Computed values

When Mg₃Sb₂(0001)/CdTe(111)B is calculated with r2SCAN+rVV10, the W_sep is 0.99 J/m², the smallest cross-interface atomic separation is 2.77 Å and the interfacial dipole is -0.82 eV.

We ran DFT-r2SCAN on Ca4HfN4 in P-1 and found that its Hf-site Vzz is -19.2 ×10²¹ V/m², its asymmetry parameter of the electric field gradient at Hf is 0.16, its absolute value of eQV_zz/h at the hafnium nucleus is 1568 MHz and its highest Hf NQR frequency is 335 MHz.

When Ru4AgGa5 in P4/mmm is calculated with DFT-r2SCAN, the dip position in the reflection spectrum is 440 nm and the reflectance at the local minimum of the reflection spectrum is 38 %.

When strontium magnesium germanide (SrMg₅Ge₃) in Cmcm is calculated with DFT-r2SCAN, the orbital-resolved DOS at EF for Sr 4d (eV⁻¹ per Sr atom) is 0.018, the orbital-resolved DOS at EF for Ge 4s (eV⁻¹ per Ge atom) is 0.001 and the orbital-resolved DOS at EF for Ge 4p (eV⁻¹ per Ge atom) is 0.063.

We ran DFT-r2SCAN on copper gallium aluminum selenide (CuGaAl₄Se₈) in P-42m and found that its in-plane electron effective mass m*ab is 0.31 m₀ and its electron effective mass along the c axis is 0.38 m₀.

We ran r2SCAN+rVV10 on SnGeSe₂ in R3m and found that its formation energy is -0.30 eV/atom.

We ran r2SCAN+U shifted to the HSE06 gap on V₂O₃F₂ in P-1 and found that its calculated energy difference ΔE (absorption onset minus band gap) is 0.12 eV, its absorption threshold for vertical transitions at α = 10 μm⁻¹ is 2.65 eV, its α_dir(589 nm) is 0.00 per μm and its limiting efficiency of a 0.5-micrometre-thick solar cell based on the direct absorption spectrum is 15.3 %.

We ran r2SCAN+rVV10 shifted to the HSE06 gap on BiPoI in P3m1 and found that its calculated energy difference ΔE (absorption onset minus band gap) is 0.15 eV, its absorption threshold for vertical transitions at α = 10 μm⁻¹ is 1.89 eV, its α_dir(589 nm) is 20 per μm and its limiting efficiency of a 0.5-micrometre-thick solar cell based on the direct absorption spectrum is 29.0 %.

We ran DFT-r2SCAN on SrHf4(PO4)6 in R-3 and found that its Pugh's ductility index (B/G) is 1.32, its longitudinal sound velocity is 5.37 km/s, its shear wave velocity is 3.30 km/s, its Debye velocity is 3.64 km/s, its Debye temperature is 444 K and its minimum lattice contribution to the thermal conductivity is 1.1 W m-1 K-1.

When Zr3Ti2Cu3 in Immm is calculated with DFT-r2SCAN, the volume scaling exponent of the magnetic moment is 2.55 and the bulk modulus is 118 GPa.

We ran DFT-r2SCAN on the Hf-Cu-In compound Hf₂CuIn in I4/mmm and found that its reflectance at a wavelength of 450 nm is 43 %, its reflectance at a wavelength of 550 nm is 47 %, its reflectance at a wavelength of 633 nm is 52 % and its reflectance at a wavelength of 650 nm is 51 %.

When protactinium phosphide (Pa₃P₄) in I-43d is calculated with DFT-r2SCAN, the orbital-resolved DOS at EF for Pa 6d (eV⁻¹ per Pa atom) is 0.64, the orbital-resolved DOS at EF for Pa 5f (eV⁻¹ per Pa atom) is 2.32 and the orbital-resolved DOS at EF for P 3p (eV⁻¹ per P atom) is 0.10.